TaW3 (Pm-3n, No. 223) by HSE06 hybrid DFT (remark: doubtful) => density of states N(E) averaged over approximately EF ± 0.2 eV 0.624 states/eV per atom
Sn4GeSiC2 (Pm), +4.5% uniaxial strain along [100], other dimensions held by DFT (PBEsol) => density of states N(E) averaged over approximately EF ± 0.2 eV 0.271 states/eV per atom, strain-induced change in total energy 18.51 meV per atom, stress along the uniaxial loading direction (positive for tension) 5.714 GPa
Au2Nb (P6/mmm, No. 191), at a pressure of 12 GPa by LAK => density of states N(E) averaged over approximately EF ± 0.2 eV 0.270 states/eV per atom, mean carrier speed at the Fermi energy 7.009 10⁵ m/s
AuNi2Si (P4/mmm, No. 123), in the Ni2AuGa lattice by HISS (remark: doubtful) => density of states N(E) averaged over approximately EF ± 0.2 eV 0.389 states/eV per atom, largest local spin magnetic moment μ_spin 0.067 Bohr magnetons